Crystal	Symmetry	Theory	Result
Y2CaSrSe4	P2/m	r²SCAN+rVV10	ε_2^inter(0.5 eV) 0.67; ε_2^inter(0.75 eV) 0.48; ε_2^inter(1 eV) 8.1; ε_2^inter(1.25 eV) 3.8; ε_2^inter(1.5 eV) 1.9; ε_2^inter(2 eV) 1.1
Ga3Au4PdBa2	P-4m2	DFT (r2SCAN)	ε_2^inter(3 eV) 6.7; ε_2^inter(5 eV) 6.5
SnIn2	I4/mmm	DFT (r2SCAN)	ε_2^inter(0.5 eV) 111; ε_2^inter(0.75 eV) 92; ε_2^inter(1 eV) 76; ε_2^inter(1.25 eV) 63; ε_2^inter(1.5 eV) 37; ε_2^inter(2 eV) 17
Ca3Au4Zn2In2	P-3m1	DFT (r2SCAN)	ε_2^inter(0.5 eV) 58; ε_2^inter(0.75 eV) 50; ε_2^inter(1 eV) 30; ε_2^inter(1.25 eV) 14; ε_2^inter(1.5 eV) 17; ε_2^inter(2 eV) 15
Ni2ScY	P4/mmm	DFT (r2SCAN)	ε_2^inter(0.5 eV) 18; ε_2^inter(0.75 eV) 13; ε_2^inter(1 eV) 17; ε_2^inter(1.25 eV) 16; ε_2^inter(1.5 eV) 12; ε_2^inter(2 eV) 8.8
CuSe	Cmcm	r²SCAN+rVV10	ε_2^inter(3 eV) 3.6; ε_2^inter(5 eV) 7.5
GaTi2ZrC	P4/mmm	DFT (r2SCAN)	ε_2^inter(0.5 eV) 29; ε_2^inter(0.75 eV) 21; ε_2^inter(1 eV) 18; ε_2^inter(1.25 eV) 16; ε_2^inter(1.5 eV) 14; ε_2^inter(2 eV) 18
Ir2W3N	P4_132	DFT (r2SCAN)	ε_2^inter(3 eV) 26; ε_2^inter(5 eV) 12
AlNi6Sc5	Immm	DFT (r2SCAN)	ε_2^inter(0.5 eV) 89; ε_2^inter(0.75 eV) 29; ε_2^inter(1 eV) 13; ε_2^inter(1.25 eV) 8.5; ε_2^inter(1.5 eV) 7.2; ε_2^inter(2 eV) 7.4
RhCoV2	P4/mmm	DFT (r2SCAN)	ε_2^inter(3 eV) 26; ε_2^inter(5 eV) 8.9
Sn2Rh3Ca	P6/mmm	DFT (r2SCAN)	ε_2^inter(0.5 eV) 32; ε_2^inter(0.75 eV) 15; ε_2^inter(1 eV) 19; ε_2^inter(1.25 eV) 28; ε_2^inter(1.5 eV) 23; ε_2^inter(2 eV) 12
WPd6Pt	Amm2	DFT (r2SCAN)	ε_2^inter(3 eV) 21; ε_2^inter(5 eV) 6.4